Simulation summary

Formula  Symmetry  Functional  Remark  Result
MnNi$_{9}$Al$_{2}$  P4/mmm, no. 123  DFT-r2SCAN  -  R at λ = 450 nm 61 %; R at λ = 550 nm 65 %; R at λ = 633 nm 65 %; R at λ = 650 nm 64 %
K$_{2}$MgZnF$_{6}$  P4/mmm, no. 123  DFT-r2SCAN  -  average partial charge on potassium by Bader partitioning 0.89 e; average partial charge on magnesium by Bader partitioning 1.79 e; average partial charge on zinc by Bader partitioning 1.52 e; average partial charge on fluorine by Bader partitioning -0.85 e
MgCo$_{2}$Ga$_{2}$  P4/mbm, no. 127  DFT-r2SCAN  -  absolute value of the nuclear quadrupole coupling constant of cobalt 46.7 MHz; highest Co NQR frequency 9.86 MHz; electric field gradient V$_{zz}$ at Ga -3.77 ×10²¹ V/m²; gallium electric field gradient (EFG) asymmetry parameter 0.60; absolute value of the nuclear quadrupole coupling constant of gallium 15.6 MHz; highest Ga NQR frequency 8.26 MHz
MgHgSi$_{2}$Sb$_{4}$  I-4, no. 82  PET-OMAD-S (machine-learned potential)  without LO-TO splitting  maximum zone-center phonon frequency (no LO-TO splitting) 328 cm⁻¹
Tl4PoSe5  I4/m  r2SCAN+rVV10  -  Tl 6s contribution to N(E$_{F}$) in states per eV per Tl atom 0.33; Tl 6p contribution to N(E$_{F}$) in states per eV per Tl atom 0.11; Po 6p contribution to N(E$_{F}$) in states per eV per Po atom 0.28; Se 4p contribution to N(E$_{F}$) in states per eV per Se atom 0.53
BaZn$_{4}$Ge$_{3}$  P4/mmm, no. 123  DFT-r2SCAN  -  Ba 5d contribution to N(E$_{F}$) in states per eV per Ba atom 0.16; Zn 3d contribution to N(E$_{F}$) in states per eV per Zn atom 0.011; Ge 4s contribution to N(E$_{F}$) in states per eV per Ge atom 0.017; Ge 4p contribution to N(E$_{F}$) in states per eV per Ge atom 0.36
amorphous 85.1HfO$_{2}$–14.9Sc$_{2}$O$_{3}$ (mol%)  -  r2SCAN+rVV10  a learned potential made the glass; this method failed its lab check; its conductivities tend to be low  Allen–Feldman thermal conductivity κ$_{AF}$ at 300 K 0.858 W/m·K; heat diffusivity at 300 K 0.336 mm²/s
K$_{2}$CdSnS$_{4}$  C2, no. 5  r2SCAN+D3(BJ)  -  lowest zone-centre optic mode frequency (negative when imaginary) 62.05 cm⁻¹; average electronic part of the relative permittivity 4.289; direction-averaged n(0) 2.071